First-principles data

r2SCAN run on Hf3Zn5 in Cmcm finished: electronic density of states N(EF) with SO coupling = 0.51 per eV per atom, SOC-corrected cohesive energy = 3.42 eV atom⁻¹
r2SCAN+rVV10 run on LaHgTc2O8 in No. 164 finished: electronic density of states N(EF) with SO coupling = 0.41 per eV per atom